We ran DFT-r2SCAN on Au4LaNi4Y5 in P1, #1 and found that its average distance from Y to its 8 nearest neighbors is 3.015 Å.